First-principles data

At the revPBE level, TiNbMoRh in F-43m, no. 216 shows a density of states within about 0.2 eV of the Fermi level of 0.521 states/eV per atom and a mean Fermi velocity of 3.408 10⁵ m/s. At the DFT (PBEsol) level, Nb2MoRu in P4/mmm, no. 123 shows a density of states within about 0.2 eV of the Fermi level of 0.464 states/eV per atom, a mean Fermi velocity of 4.039 10⁵ m/s, a shear modulus (Hill average) of 97.76 GPa, a Young's modulus (Hill average) of 258.9 GPa, an elastic constant C11 of 419.4 GPa and an elastic constant C12 of 169.3 GPa.